Computed values

formula, symmetry, case, theory, work function [eV]
Heusler Ru₂CrGe, -, "(111) surface plane, outermost layer half a layer of Ge, subsurface Ru", r2SCAN, 4.5
LaRu₂GeP, I4mm, "(001) surface plane, outermost layer Ge, subsurface 2 Ru", r2SCAN, 4.8
Au-Ag compound Au₅Ag, Cmmm, "(100) surface plane, film thickness 12.4 Å", r2SCAN, 4.9
Y4PtGa3, Imm2, "(101) surface, ending in Y over Y, Ga, Y and Ga", r2SCAN, 3.2
Zr-Ni-Pt compound ZrNi₄Pt, F4̄3m, (100) surface plane, r2SCAN, 4.9
MgAu2Ga, P63/mmc, "(10-12) surface, ending in 2 Au over MgAu", r2SCAN, 4.6
Zr-Pt-Zn compound ZrPtZn₂, F4̄3m, "(110) surface plane, film thickness 6.7 Å", PBEsol, 4.1
Co-Pt-Ni compound Co₃PtNi₂, P3m1, "(112̄0) surface plane, film thickness 6.4 Å", PBEsol, 4.7
Cs₆SBr, C2/m, (111̄) surface plane, r²SCAN+rVV10, 1.9
TaCoP (tantalum cobalt phosphide), Pnma, "(001) surface plane, outermost layer Ta, subsurface P", r2SCAN, 4.2
Lu₂SnO (lutetium tin oxide), Cmcm, (150) surface plane, r2SCAN, 3.4
LaNiRhSbP, P4/nmm, "(001) surface plane, outermost layer half a layer of La, subsurface Rh", r2SCAN, 2.0
Cu₈P (copper phosphide), I4/mmm, "(100) surface plane, film thickness 15.1 Å", vdW-DF2, 4.5
Ba-Ag-Au-Zn compound Ba₂AgAu₃Zn₄, P4̄m2, "(112) surface plane, outermost layer AuZn, subsurface Ba₂AgAuZn₂", r2SCAN, 3.1
ZrNiCuSi₂ (zirconium nickel copper silicide), I4̄m2, "(100) surface plane, film thickness 3.7 Å", PBEsol, 4.1
WSi (tungsten silicide), P4/nmm, "(100) surface plane, film thickness 11.0 Å", mBEEF, 4.4
Ba2Y2Ge2O, I4/mmm, "(100) surface, 9.3 Å film", PBEsol, 2.2
Hf₂ZnN (hafnium zinc nitride), P6₃/mmc, (101̄0) surface plane, r²SCAN+rVV10, 3.6
Mg₇Sn₃O₂ (magnesium tin oxide), Cmmm, (010) surface plane, r2SCAN, 4.4
CuCr2S4, Fd-3m, "(110) surface, ending in S over Cr", r2SCAN, 5.9
La₃AlO (lanthanum aluminum oxide), Pm3̄m, "(111) surface plane, outermost layer O, subsurface La₃Al", r²SCAN+rVV10, 3.5
Ni-Zn-Al compound Ni₄ZnAl₃, Pmmm, "(111) surface plane, without spin polarization", r2SCAN, 4.7
Sr-La-Mg compound Sr₂LaMg₉, R3̄m, "(101̄1) surface plane, outermost layer half a layer of La, subsurface Mg", r2SCAN, 2.9
Ag-Zn-Al compound Ag₅Zn₄Al, P4/mmm, (110) surface plane, r2SCAN, 4.6